| compound | symmetry | method | result |
|---|---|---|---|
| IBr | Cmcm | rev-vdW-DF2 | conventional cell volume 291.5 Å³; number of atoms in the cell 8 |
| Al6O3(PO4)4 | C2 | PBE0 | conventional cell volume 760.4 Å³; number of formula units Z 2; volume per atom 13.11 Å³ |
| Ta | Im3̄m | r2SCAN meta-GGA | conventional cell volume 36.29 Å³; number of atoms in the cell 2 |
| Ta2CO | P3m1 | r2SCAN+D3(BJ) | conventional cell volume 53.86 Å³; number of atoms in the cell 4 |
| TiO₂ | R3̄m | r2SCAN meta-GGA | conventional cell volume (hexagonal axes) 438.3 Å³; number of formula units Z 6 |
| MoFeF₆ | R3̄ | r2SCAN+U | conventional cell volume (hexagonal axes) 317.8 Å³; number of formula units Z 3 |
| Al2SSe2 | Cc | DFT-LDA | conventional cell volume 457.1 Å³; number of atoms in the cell 20 |
| PtCoSi | P4/nmm | HSE06 hybrid DFT | conventional cell volume (Z = 2) 74.35 Å³ |